Computed values

crystal, symmetry, system, functional, remark, result
Cd2ZnBe2SSe4, Cm, "Cm chemical order, 67% hetero-pairs", PBEsol0, doubtful: it includes the strain energy of another functional's geometry, energy relative to the Cm order with 42% unlike pairs -4.351 meV/atom
LuLaCsF7, Amm2, -, SevenNet-0 (machine-learned potential), -, bulk modulus 52 GPa